Simulation summary

[r2SCAN meta-GGA] Ge5Si11 [P1], (010) surface, ending in Ge over Si and Si and, on the other side, ending in Ge over Si and Ge: mean specific surface energy = 1.49 J m-2, mean tensile surface stress averaged over in-plane directions = 1.6 N/m
[r2SCAN meta-GGA] hexagonal SmCuSn [No. 186], (10-12) facet, terminated by a half layer of Cu over Sn and 2 Sm and, on the other side, terminated by a half layer of Cu over Sn: mean specific surface energy = 1.19 J m-2, mean tensile surface stress averaged over in-plane directions = 0.7 N/m
[r2SCAN+rVV10] tetragonal AgCuZnSnSe4 [No. 82], (110) facet, terminated by Se over AgZn and, on the other side, terminated by Se over CuSn: mean specific surface energy = 0.57 J m-2, mean tensile surface stress averaged over in-plane directions = 0.4 N/m
[r2SCAN meta-GGA] cubic SrMoO3 [Pm-3m], (210) surface, ending in MoO1.5 (out of MoO2) over SrO and, on the other side, ending in 0.5 O (out of MoO2) over SrO: mean specific surface energy = 1.52 J m-2, mean tensile surface stress averaged over in-plane directions = 0.6 N/m
[r2SCAN meta-GGA] tetragonal Sr5Pd2In [No. 140], (101) facet, terminated by Sr over Sr and Pd and, on the other side, terminated by Sr over Pd: mean specific surface energy = 0.58 J m-2, mean tensile surface stress averaged over in-plane directions = 0.4 N/m
[r2SCAN meta-GGA] hexagonal GdRh3B2 [No. 191], (0001) facet, terminated by a half layer of Rh over GdB2: mean specific surface energy = 2.09 J m-2, mean tensile surface stress averaged over in-plane directions = 1.4 N/m
[r2SCAN meta-GGA] triclinic La2CP [No. 1], (001) facet, terminated by a half layer of La over C and, on the other side, terminated by a half layer of La over P: mean specific surface energy = 1.00 J m-2, mean tensile surface stress averaged over in-plane directions = 0.9 N/m
[r2SCAN+rVV10] rhombohedral Y8Ge3AsTe4 [No. 166], (0001) facet, terminated by a half layer of Te over 4 Y: mean specific surface energy = 1.18 J m-2, mean tensile surface stress averaged over in-plane directions = 0.0 N/m
[r2SCAN meta-GGA] cubic Na14LiBa14N6 [No. 225], (111) facet, terminated by 2 Na (out of 3 Na) over 3 Na and Ba and, on the other side, terminated by Na (out of 3 Na) over 3 Na and Ba: mean specific surface energy = 0.20 J m-2, mean tensile surface stress averaged over in-plane directions = 0.1 N/m
[r2SCAN+rVV10] monoclinic Na(CH4ON2)Cl·H2O [No. 5], (20-1) facet, terminated by H over O, H and H and, on the other side, terminated by H over HCl: mean specific surface energy = 0.29 J m-2, filled surface-state position with respect to the VB maximum = 0.26 eV, mean tensile surface stress averaged over in-plane directions = 0.2 N/m
[r2SCAN meta-GGA] orthorhombic Zr2Al3 [No. 43], (111) facet, terminated by Al over Al and Zr and, on the other side, terminated by ZrAl over Zr: mean specific surface energy = 1.95 J m-2, mean tensile surface stress averaged over in-plane directions = 1.6 N/m
[r2SCAN meta-GGA] orthorhombic La3Rh4Ga2Si2 [No. 71], (001) facet, terminated by La over Ga and, on the other side, terminated by Ga over Rh: mean specific surface energy = 1.28 J m-2, mean tensile surface stress averaged over in-plane directions = 1.1 N/m
[r2SCAN meta-GGA] orthorhombic HfAs2 (hafnium diarsenide) [No. 62], (001) facet, terminated by As over As and, on the other side, terminated by As over Hf: mean specific surface energy = 1.11 J m-2, mean tensile surface stress averaged over in-plane directions = 2.3 N/m
[r2SCAN meta-GGA] L12 ScRh3, (110) facet, terminated by ScRh over 2 Rh and, on the other side, terminated by 2 Rh over ScRh: mean specific surface energy = 2.25 J m-2, mean tensile surface stress averaged over in-plane directions = 1.7 N/m
[r2SCAN meta-GGA] orthorhombic Zr2CuZn3 [No. 25], (102) facet, terminated by 2 Zn over Zr and, on the other side, terminated by CuZn over Zr: mean specific surface energy = 1.52 J m-2, mean tensile surface stress averaged over in-plane directions = 0.8 N/m
[r2SCAN meta-GGA] Sc4Ni2IrCu [R-3m], (10-11) surface, ending in Cu over Sc and, on the other side, ending in Sc over Ni, Sc and Ir: mean specific surface energy = 1.72 J m-2, mean tensile surface stress averaged over in-plane directions = 1.4 N/m
[r2SCAN meta-GGA] tetragonal ordered BeGe0.5Si0.5As2 [No. 82], (110) facet, terminated by As over BeSi and, on the other side, terminated by BeGeAs2 over As: mean specific surface energy = 0.96 J m-2, offset of the empty surface band minimum below the bulk CBM = 0.37 eV, mean tensile surface stress averaged over in-plane directions = 0.7 N/m
[r2SCAN meta-GGA] Ag2(O2)F3 [P-1], (001) surface, ending in O over O and, on the other side, ending in F over Ag: mean specific surface energy = 0.11 J m-2, mean tensile surface stress averaged over in-plane directions = 0.1 N/m
[r2SCAN meta-GGA] tetragonal ordered ZnSn0.5Ge0.5P2 [No. 82], (001) facet, terminated by a half layer of ZnSn over 2 P: mean specific surface energy = 1.02 J m-2, offset of the empty surface band minimum below the bulk CBM = 0.47 eV, mean tensile surface stress averaged over in-plane directions = 1.9 N/m
[r2SCAN meta-GGA] tetragonal NdCr4Al8 [No. 139], (110) facet, terminated by 2 Cr over 2 Al and, on the other side, terminated by 2 Al over 2 Al and NdCr2: mean specific surface energy = 1.74 J m-2, mean tensile surface stress averaged over in-plane directions = 1.1 N/m
[r2SCAN meta-GGA] trigonal CaScIrO6 [No. 163], (0001) facet, terminated by 3 O over ScIr and, on the other side, terminated by Ca over 3 O: mean specific surface energy = 0.76 J m-2, mean tensile surface stress averaged over in-plane directions = -1.9 N/m
[r2SCAN meta-GGA] trigonal Mg2B [No. 164], (0001) facet, terminated by Mg over Mg, Mg and 2 B and, on the other side, terminated by Mg over 2 B: mean specific surface energy = 0.74 J m-2, mean tensile surface stress averaged over in-plane directions = 1.2 N/m
[r2SCAN meta-GGA] tetragonal YPt3B [No. 99], (001) facet, terminated by 2 Pt over B and, on the other side, terminated by Pt over Y: mean specific surface energy = 1.44 J m-2, mean tensile surface stress averaged over in-plane directions = 2.8 N/m